r2SCAN+U run on quadruple perovskite TmCu3Mn4O12 (Im-3) finished: elastic constant (C11) = 361 GPa, elastic constant (C12) = 155 GPa, elastic constant (C44) = 112 GPa
r²SCAN run on Ca3Ir2As3 (Cmcm, orthorhombic) finished: plasma frequency = 3.24 eV, rms Fermi velocity = 4.23 ×10⁵ m/s, resistivity times mean free path = 22.4 ×10⁻¹⁶ Ω m², lowest plasma frequency = 1.92 eV, highest plasma frequency = 4.60 eV, resistivity times mean free path along best axis = 13.2 ×10⁻¹⁶ Ω m²
r²SCAN run on CaInN (P4/nmm, tetragonal) finished: bulk modulus = 77 GPa
r²SCAN run on SrNi5P3 (Cmcm) finished: elastic constant (C11) = 259 GPa, elastic constant (C12) = 77.9 GPa, elastic constant (C13) = 116 GPa, elastic constant (C22) = 298 GPa, elastic constant (C23) = 98.0 GPa, elastic constant (C33) = 256 GPa
r2SCAN+rVV10 run on BaCaZnP2 (Cmc2_1, orthorhombic) finished: vibrational free energy (50 K) = 32 meV/atom, vibrational free energy (100 K) = 28 meV/atom, vibrational free energy (200 K) = 10 meV/atom, vibrational free energy (298 K) = -20 meV/atom, vibrational free energy (600 K) = -152 meV/atom, vibrational free energy (1000 K) = -387 meV/atom
r²SCAN run on TaNb2Fe (I4/mmm, tetragonal) finished: resistivity times mean free path along worst axis = 18.1 ×10⁻¹⁶ Ω m²
an optimally tuned hybrid (PBE-based) run on Ca4PbTi3O12 (P-1, triclinic) finished: tuned share of exact exchange at short range = 22.7 %, spread of the Wannier function that it's tuned on = 1.19 Å²
HSE run on Sr3CrSn2O9 (C2/m, monoclinic) finished: sizes of the largest moments within atomic spheres (Cr) = 1.68 μB
r²SCAN run on L12 NbIr3 finished: vibrational free energy (50 K) = 29 meV/atom, vibrational free energy (100 K) = 25 meV/atom, vibrational free energy (200 K) = 7 meV/atom, vibrational free energy (298 K) = -23 meV/atom, vibrational free energy (600 K) = -157 meV/atom, vibrational free energy (1000 K) = -395 meV/atom
HSE run on Sc3AlO6 (R3, rhombohedral) finished: computed band gap = 6.23 eV
r²SCAN run on lanthanum(III) fluoride (LaF3) (P6_3/mmc, hexagonal) finished: mean electron mass = 43.00 electron masses
PBEsol + SOC run on CaAuBi (F-43m, cubic) finished: resistivity at 300 K = 27.0 μΩ cm
r²SCAN run on NaBiB2O5 (C2, monoclinic) finished: energy above hull = 70 meV/atom, cohesive energy = 5.45 eV/atom, density = 4.58 g/cm³, formation energy with spin-orbit coupling = -2.069 eV/atom
r2SCAN+rVV10 run on TiAl(101)/rock salt-structured LiCl(110) finished: spacing = 2.41 Å
r²SCAN run on KNaV2O6 (C2/c) finished: computed least direct gap = 3.64 eV
HSE run on CsNbSe3 (Cmc2_1, orthorhombic) finished: computed least direct gap = 0.51 eV, computed band gap with spin-orbit coupling = 0.53 eV, computed least direct gap with spin-orbit coupling = 0.53 eV